Calculated properties

LiCaH3 [Pm-3m], gap: G0W0 by the Bethe-Salpeter equation (on r2SCAN's bands, from G0W0's gap) → calculated energy of the lowest optically active exciton (with E_g from G0W0) 4.71 eV
Nb2Br7F3 [C2], gap: G0W0 by the Bethe-Salpeter equation (on r2SCAN's bands, from G0W0's gap) → calculated energy of the lowest optically active exciton (with E_g from G0W0) 2.48 eV
SrCl2 [P4/nmm], gap: G0W0 by the Bethe-Salpeter equation (on r2SCAN's bands, from G0W0's gap) → calculated energy of the lowest optically active exciton (with E_g from G0W0) 6.85 eV
RbNbB6O12 [R-3c], gap: G0W0 by the Bethe-Salpeter equation (on r2SCAN's bands, from G0W0's gap) → calculated energy of the lowest optically active exciton (with E_g from G0W0) 5.17 eV
SrCaNH [R3m], gap: G0W0 by the Bethe-Salpeter equation (on r2SCAN's bands, from G0W0's gap) → calculated energy of the lowest optically active exciton (with E_g from G0W0) 2.70 eV
ferroelectric KDP (KH2PO4), gap: G0W0 by the Bethe-Salpeter equation (on r2SCAN's bands, from G0W0's gap) → calculated energy of the lowest optically active exciton (with E_g from G0W0) 8.39 eV
α-Na2B4O7 [P-1] by the Bethe-Salpeter equation (on r2SCAN's bands, from G0W0's gap) → calculated energy of the lowest optically active exciton (with E_g from G0W0) 6.99 eV
ZnZr(BO3)2 [R-3], gap: G0W0 by the Bethe-Salpeter equation (on r2SCAN's bands, from G0W0's gap) → calculated energy of the lowest optically active exciton (with E_g from G0W0) 5.81 eV